| Formula | Symmetry | System | Functional | Remark | Result |
|---|---|---|---|---|---|
| CaAl2SiO6 | C2/c, no. 15 | - | r2SCAN | - | bulk modulus 60 GPa |
| film of orthorhombic ZrPtGe(001) on cubic cadmium telluride (100) | - | - | r2SCAN+rVV10 with HSE06 band edges | this method failed a lab check: a barrier's change between two metals on one substrate | n-type Schottky barrier 0.710 eV; p-type Schottky barrier 0.581 eV |
| NaCuPO4 | P21/c, no. 14 | - | r2SCAN | - | magnetization M 0.0 μ_B/atom |
| RuMn | P4/mmm, no. 123 | - | PBEsol+SOC | - | D(E) averaged from about 0.4 eV below to about 0.4 eV above E_F 1.152 states/eV per atom; maximum atom-resolved spin moment 1.631 μ_B; maximum absolute m_orb over all atomic sites 0.011 μ_B |
| Sc2IrSi | Amm2, no. 38 | - | r2SCAN | - | volume-normalized absorption cross section of a small nanosphere in water (400–700 nm) 18 μm²/μm³; volume-normalized absorption cross section of a small nanosphere in water (700–1350 nm) 4.1 μm²/μm³ |
| Na2W2O7 | P21/c | - | r2SCAN | - | magnetization M 0.0 μ_B/atom |
| ZnV3O7 | P-1, no. 2 | T/K = 300 | r2SCAN+U | - | phonon frequency below which 50% of the heat is carried for a grain size of 100 nm 55 cm⁻¹; phonon frequency below which 90% of the heat is carried for a grain size of 100 nm 251 cm⁻¹ |
| film of cubic cobalt disilicide (111) on monoclinic lutetium niobate (110), fit 3 | - | - | r2SCAN+rVV10 with HSE06 band edges | this method failed a lab check: a barrier's change between two metals on one substrate | n-type Schottky barrier 1.45 eV; p-type Schottky barrier 3.76 eV |
| Lu2ZrO5 | Cmcm, no. 63 | - | r2SCAN | - | elastic stiffness constant C44 71.3 GPa; elastic stiffness constant C55 75.2 GPa; elastic stiffness constant C66 21.4 GPa |
| InAl7N8 | Cm, no. 8 | inner-shell 1s electrons of N atoms | HSE06 | - | core-electron binding energy (CEBE) measured from the VB top 393.93 eV |
| EuRh6Si4 | P-6m2 | - | r2SCAN | - | lightness (L*) 78; a* -2; b* coordinate in CIELAB colour space 5; CIELAB chroma C* 5 |
| Ir2SnGe | Pmmn | - | r2SCAN | - | density 13.64 g/cm³; decomposition energy (negative if stable) 7 meV per atom; E_coh per atom 5.66 eV/atom; density of states at the Fermi level 0.28 per eV per atom |
| SrIr4Ga2Ge4 | I-42m | - | r2SCAN | - | E_hull 0.0 meV per atom; E_coh per atom 5.24 eV/atom; density 10.7 g/cm³; SOC-corrected formation energy -0.544 eV/atom |
| ZrVN2 | P3m1, no. 156 | under biaxial strain of +1% in the (0001) plane | rSCAN | - | D(E) averaged from about 0.4 eV below to about 0.4 eV above E_F 0.589 states/eV per atom |
| In2Se3 | Imm2, no. 44 | - | r2SCAN+rVV10 | - | elastic stiffness constant C44 20.5 GPa; elastic stiffness constant C55 22.2 GPa; elastic stiffness constant C66 6.1 GPa |
| CuNiGeS4 | Imma, no. 74 | - | r2SCAN | - | 4p orbital population per Ge atom (occupied states) 2.2; 3p orbital population per S atom (occupied states) 4.6; sulfur 3p band centre (filled states only, Fermi level at zero) -3.89 eV |
| BaMg2(AsO4)2 | R-3, no. 148 | conduction-band electrons | r2SCAN + SOC | - | Seebeck coefficient α for a doping density of 1e+18/cm³ at 900 K -536 uV/K; Seebeck coefficient α for a doping density of 1e+19/cm³ at 900 K -339 uV/K; Seebeck coefficient α for a doping density of 1e+20/cm³ at 900 K -158 uV/K |
| bilayer with PtSTe on top of germanium monosulfide | - | - | HSE06 with r2SCAN's spin-orbit shift | - | theoretical energy gap of GeS 2.38 eV; theoretical energy gap of PtSTe 1.23 eV |
| Re6RuOs | P-6m2 | - | r2SCAN | - | decomposition energy (negative if stable) 0 meV per atom; density of states at the Fermi level 0.76 per eV per atom |
| MgZnSe2 | P3m1, no. 156 | conduction-band electrons | r2SCAN + SOC | - | maximum power factor divided by relaxation time at 300 K 1.7 ×10¹⁰ W/(m K² s); maximum power factor divided by relaxation time at 600 K 13 ×10¹⁰ W/(m K² s); maximum power factor divided by relaxation time at 900 K 34 ×10¹⁰ W/(m K² s) |
| alpha-As2Te3 | - | under biaxial strain of +2% in the (001) plane | rVV10 | - | lowest ω_opt(Γ) (< 0 if imaginary) 39.51 cm⁻¹ |
| Ti4WPd3 | P4/mmm | - | r2SCAN | - | density of states at the Fermi level with spin-orbit coupling 0.86 per eV per atom |
| AsOF3 | P1, no. 1 | - | r2SCAN+rVV10 and r2SCAN | - | maximum longitudinal piezoelectric coefficient e_33* 0.47 C/m2; max. coupling kt² 6.6 % |
| Sc2S3 | C2/m | - | r2SCAN | - | bulk modulus 61 GPa |